Calculated properties

Within DFT (r2SCAN), CrB-type NiB is found to have a unit cell volume (8 atoms) of 63.17 Å³ and a volume per atom of 7.897 Å³.